Computed values

Q: What does DFT-LDA give for Sr2Ag8ZnHg in P-6m2?
A: The density of states N(E) averaged over approximately EF ± 0.4 eV is 0.373 states/eV per atom and the mixing enthalpy with respect to P-6m2 SrAg4Zn and P-6m2 SrAg4Hg is 1.488 meV/atom.

When Nb2N (phase not stated) is measured, the band gap is 0 eV (a metal, no gap).
Task: estimate the hybrid DFT (HSE06) result for Nb2N in Pnnm.
Answer: calculated band gap 0.00 eV

Task: estimate the DFT (r2SCAN) result for the (001) surface of La5Tl3 in P4/ncc (remark: on (001), next to La).
Answer: r2SCAN energy of CH4 fragments coadsorbed on neighboring sites -0.97 eV

Task: estimate the DFT (r2SCAN) result for the (11-20) surface of Cu3Ta4O12 in R3c.
Answer: surface energy per unit area 1.19 J/m^2

Q: What does DFT (r2SCAN) give for Rb3Gd(BO3)2 in P-3m1?
A: The calculated direct band gap is 3.30 eV.

Q: What does DFT (r2SCAN) give for CsTc(SO4)2 in P-3?
A: The DOS effective mass md* of the conduction band is 6.2 m₀, the NC (300 K) is 3.9e+20 per cm³, the energy separation to the next conduction band of the same spin is 0.18 eV, the spin splitting between the conduction band edges is 1.31 eV, the hole mass is 14 m₀ and the hole DOS effective mass is 9.0 m₀.

Task: estimate the MACE-MPA-0 (machine-learned potential) result for NaCdBr3 in R-3.
Answer: bulk elastic modulus 20 GPa

Q: What does r²SCAN with HSE06 band edges give for the ytterbium–AlGaSb2(001) interface (remark: this method failed a lab check: a barrier's change between two contacts on one III–V crystal; this method failed a lab check: a barrier's change between two nitrides or other such compounds on Si or Ge)?
A: The electron injection barrier is 0.18 eV and the hole injection barrier is 0.67 eV.

Task: estimate the r²SCAN+U result for Mn3(PO4)2 in P21/c.
Answer: stiffness matrix element C44 36.3 GPa, stiffness matrix element C55 23.9 GPa, stiffness matrix element C66 21.6 GPa, stiffness matrix element C15 -6.1 GPa, stiffness matrix element C25 0.1 GPa and stiffness matrix element C35 -11.4 GPa

Q: What does r²SCAN+rVV10 give for Y4AsPTe2 in P2/m?
A: The 4d-projected local density of states at the Fermi level per eV per yttrium atom is 0.64, the 4s-projected local density of states at the Fermi level per eV per arsenic atom is 0.004, the 4p-projected local density of states at the Fermi level per eV per arsenic atom is 0.073, the 3p-projected local density of states at the Fermi level per eV per phosphorus atom is 0.064, the 5s-projected local density of states at the Fermi level per eV per tellurium atom is 0.004 and the 5p-projected local density of states at the Fermi level per eV per tellurium atom is 0.090.

As measured, CdSnAs2 (I-42d) has a band gap of 0.26 eV (chalcopyrite, 298 K).
Task: estimate the TASK result for chalcopyrite cadmium tin arsenide in I-42d.
Answer: calculated minimum vertical band gap 0.393 eV

Q: What does DFT (r2SCAN) give for WMnPt4 in P4/mmm?
A: The ΔHf is -0.43 eV atom⁻¹.

Q: What does DFT (r2SCAN) give for YLF (YLF) (at 600 K)?
A: The lattice contribution to the thermal conductivity is 2.9 W/m·K, the lattice contribution to thermal conductivity in the isotopically pure limit is 3.0 W/m·K, the lattice thermal conductivity κL for 100 nm grains is 2.5 W/m·K, the lattice heat diffusivity is 0.89 mm²/s, the constant-volume volumetric heat capacity ρc_v is 3.32 MJ/(m³ K) and the anharmonic phonon linewidth as a percentage of phonon frequency (weighted by heat capacity) is 5.2.

Task: estimate the DFT (r2SCAN) result for SrCaNF in R3m.
Answer: calculated band gap 2.10 eV

Q: What does r²SCAN+rVV10 give for C10H11Br3N4NiO in P-1?
A: The DOS effective mass md* of the conduction band is 5.2 m₀, the NC (300 K) is 3e+20 per cm³, the energy separation to the next conduction band of the same spin is 0.01 eV, the spin splitting between the conduction band edges is 0.01 eV, the hole mass is 9.7 m₀ and the hole DOS effective mass is 4.4 m₀.

Q: What does DFT (r2SCAN) give for Mg3Pd2Au3 in Pmmm?
A: The number of electrons in occupied 4d states per Pd atom is 9.6, the palladium 4d band centre (filled states only, Fermi level at zero) is -3.01 eV, the number of electrons in occupied 5d states per Au atom is 9.8 and the gold 5d band centre (filled states only, Fermi level at zero) is -4.98 eV.